DFT results

LDA run on rock-salt KCl finished: cell volume = 225.5 Å³, number of atoms in the cell = 8